Simulation summary

Formula, Symmetry, Functional, Result
CsScCl2F2, P4/mmm, r2SCAN+rVV10, EFG V_zz (Cs) -4.58 ×10²¹ V/m²; η_Q(Cs) 0.00; absolute value of eQV_zz/h at the cesium nucleus 0.380 MHz; position of the highest-frequency peak in the cesium NQR spectrum 0.081 MHz; EFG V_zz (Sc) 2.82 ×10²¹ V/m²; η_Q(Sc) 0.00
Rh2Te2IBr, Cm, r2SCAN+rVV10, EFG V_zz (I) 15.8 ×10²¹ V/m²; η_Q(I) 0.24; absolute value of eQV_zz/h at the iodine nucleus 262 MHz; position of the highest-frequency peak in the iodine NQR spectrum 77.7 MHz; EFG V_zz (Br) 8.86 ×10²¹ V/m²; η_Q(Br) 0.31
SrCaZn2, R3m, DFT (r2SCAN), EFG V_zz (Sr) -0.22 ×10²¹ V/m²; η_Q(Sr) 0.00; absolute value of eQV_zz/h at the strontium nucleus 1.62 MHz; position of the highest-frequency peak in the strontium NQR spectrum 0.270 MHz; EFG V_zz (Ca) 0.90 ×10²¹ V/m²; η_Q(Ca) 0.00
RbAg(HF2)2, I222, DFT (r2SCAN), EFG V_zz (H) 0.81 ×10²¹ V/m²; η_Q(H) 0.02; absolute value of eQV_zz/h at the hydrogen nucleus 0.056 MHz; position of the highest-frequency peak in the hydrogen NQR spectrum 0.042 MHz; EFG V_zz (F) 9.69 ×10²¹ V/m²; η_Q(F) 0.49
TlSr2YCu2O7, P4/mmm, r2SCAN+U, EFG V_zz (Y) -2.86 ×10²¹ V/m²; η_Q(Y) 0.00; EFG V_zz (Cu) -7.79 ×10²¹ V/m²; η_Q(Cu) 0.00; absolute value of eQV_zz/h at the copper nucleus 41.4 MHz; position of the highest-frequency peak in the copper NQR spectrum 20.7 MHz
Ca2MgNiGa6, P-3m1, DFT (r2SCAN), EFG V_zz (Ca) -0.74 ×10²¹ V/m²; η_Q(Ca) 0.00; absolute value of eQV_zz/h at the calcium nucleus 0.728 MHz; position of the highest-frequency peak in the calcium NQR spectrum 0.156 MHz; EFG V_zz (Mg) -0.82 ×10²¹ V/m²; η_Q(Mg) 0.00
CaRh4P2, P42/mnm, DFT (r2SCAN), EFG V_zz (P) 1.36 ×10²¹ V/m²; η_Q(P) 0.65
Sr3GeI8, C222, r2SCAN+rVV10, EFG V_zz (Ge) -0.76 ×10²¹ V/m²; η_Q(Ge) 0.53; absolute value of eQV_zz/h at the germanium nucleus 3.61 MHz; position of the highest-frequency peak in the germanium NQR spectrum 0.588 MHz
AuTeSe, P2/c, r2SCAN+rVV10, EFG V_zz (Te) 57.0 ×10²¹ V/m²; η_Q(Te) 0.91; EFG V_zz (Se) -15.7 ×10²¹ V/m²; η_Q(Se) 0.32
CuC8H16S4Br, I4, r2SCAN+rVV10, EFG V_zz (Cu) 0.61 ×10²¹ V/m²; η_Q(Cu) 0.00; absolute value of eQV_zz/h at the copper nucleus 3.22 MHz; position of the highest-frequency peak in the copper NQR spectrum 1.61 MHz; EFG V_zz (S) -22.5 ×10²¹ V/m²; η_Q(S) 0.69
LaAu2Sn2, P21/m, DFT (r2SCAN), EFG V_zz (La) 2.92 ×10²¹ V/m²; η_Q(La) 0.23; absolute value of eQV_zz/h at the lanthanum nucleus 14.5 MHz; position of the highest-frequency peak in the lanthanum NQR spectrum 3.10 MHz
RbLi3Hg4Br12, R32, r2SCAN+rVV10, EFG V_zz (Rb) 1.79 ×10²¹ V/m²; η_Q(Rb) 0.00; absolute value of eQV_zz/h at the rubidium nucleus 5.78 MHz; position of the highest-frequency peak in the rubidium NQR spectrum 2.89 MHz; EFG V_zz (Li) 0.012 ×10²¹ V/m²